Computed values

Within r2SCAN+U, Mn12O7F17 (space group P1) is found to have a unit cell volume (36 atoms) of 417.2 Å³ and a volume per atom of 11.59 Å³. Within DFT-PBEsol, Sc3N (space group P63/mcm) is found to have a conventional cell volume (Z = 2) of 147.7 Å³. Within DFT-PBEsol, AlCuCoHf (space group Pmm2) is found to have a conventional cell volume of 56.53 Å³ and a number of formula units Z of 1. Within MACE-MPA-0 (machine-learned potential), Hf2S (space group P63/mmc) is found to have a unit cell volume of 117.6 Å³ and a number of formula units Z of 2. CsTlCaBrI3 (space group Imm2) was studied in DFT-PBEsol, where its unit cell volume (Z = 2) equals 606.0 Å³. CsCl-type CsF (space group Pm-3m) was studied in MACE-MPA-0 (machine-learned potential), where its conventional cell volume equals 50.30 Å³ and its number of atoms in the cell equals 2. KNbWO6 (space group Cm) was studied in DFT-r2SCAN, where its cell volume V (18 atoms) equals 253.3 Å³ and its volume per atom equals 14.07 Å³. C4H5F2NO2 (space group P2_1/c) was studied in r2SCAN+rVV10, where its conventional cell volume (Z = 4) equals 486.1 Å³. Within DFT-r2SCAN, NaAu5Zn (space group I-4m2) is found to have a conventional cell volume of 257.4 Å³ and a number of atoms in the cell of 14. Within DFT-PBEsol, BaScAuSe3 (space group P21/m) is found to have a cell volume V of 296.2 Å³ and a number of formula units Z of 2. Within DFT-r2SCAN, NbZrSi (space group P3m1) is found to have a volume of the conventional unit cell of 58.46 Å³, a number of atoms in the cell of 3 and a volume per atom of 19.49 Å³. Within BLYP, MnP-type IrSi (space group Pnma) is found to have a cell volume of 123.4 Å³ and a number of formula units Z of 4. Pt4SiGe3 (space group Pm) was studied in DFT-PBEsol, where its unit-cell volume equals 126.9 Å³, its number of formula units Z equals 1 and its volume per atom equals 15.86 Å³. Within DFT-r2SCAN, TiZrBSe (space group P-6m2) is found to have a volume of the conventional unit cell of 127.7 Å³ and a number of formula units Z of 2. Within PET-OMATPES (a learned potential that was trained on r2SCAN), at its own relaxed structure and not DFT's, Au2Ti (space group I4/mmm) is found to have a conventional cell volume of 101.3 Å³, a number of atoms in the cell of 6 and a volume per atom of 16.89 Å³. ZnNa2SiSe3S (space group P-4m2) was studied in r2SCAN+rVV10, where its cell volume (Z = 4) equals 687.4 Å³. GaCuRb2I6 (space group P1) was studied in r2SCAN+rVV10, where its unit-cell volume (10 atoms) equals 410.7 Å³ and its volume per atom equals 41.07 Å³. SeF4 (space group P2_12_12_1) was studied in PET-OMAD-S+D3(BJ) (machine-learned potential), where its unit cell volume (20 atoms) equals 318.3 Å³. VNbN2 (space group P3m1) was studied in DFT-PBE, where its conventional cell volume (Z = 1) equals 47.84 Å³. Mo2Cu2O7 (space group P-1) was studied in r2SCAN+U, where its unit cell volume (22 atoms) equals 268.6 Å³. Within DFT-PBE, GeSc2Se2Te2 (space group I-4m2) is found to have a unit cell volume (14 atoms) of 373.7 Å³. Ni2CoTi3 (space group P-3m1) was studied in DFT-r2SCAN, where its volume of the unit cell equals 161.3 Å³, its number of formula units Z equals 2 and its volume per atom equals 13.44 Å³. Within r2SCAN+rVV10, C32H28N10O4S2 (space group P-1) is found to have a conventional cell volume of 747.8 Å³ and a number of formula units Z of 1. TbS2 (space group P4/nmm) was studied in r2SCAN+rVV10, where its cell volume (6 atoms) equals 117.9 Å³.